Calculated properties

| Formula | Symmetry | Functional | Result |
|---|---|---|---|
| orthorhombic VNb$_6$Ta | Cmmm | DFT-r2SCAN | volume 17.6 Å³ per atom |
| K2SrZn2S4 | C2/m | PET-MAD-S 1.6 (machine-learned potential) | lowest optical phonon at the zone centre (negative if imaginary) 56.21 cm⁻¹ |